Reported measurements

AlFe3 (cF16, Fm-3m, Z = 4) by measurement -> volume of the unit cell 194.1 Å³, or 12.13 Å³ per atom